Computed values

r2SCAN predicts that tetragonal Mg₃BN₃ in P4/mmm, tetragonal has a bulk modulus of 124 GPa.
r2SCAN predicts that D024 TiPd3 in P63/mmc has a bulk modulus of 198 GPa.
HSE06 gives tetragonal Ru-Mo-Ni compound Ru₃Mo₃Ni₂ in P4mm, tetragonal (with the lattice vectors of W₃Mo₃Ni₂) a bulk modulus of 196 GPa.
r2SCAN gives tetragonal La-Mg-Au-Ga compound LaMg₂AuGa in I4mm, tetragonal a bulk modulus of 65 GPa.